Simulation summary

With r²SCAN+SOC, we obtain for Fe1 Na2 Ru1 S6 [R3̄, no. 148] (remark: another spin order may be lower) a net moment of 3.42 μB/formula unit.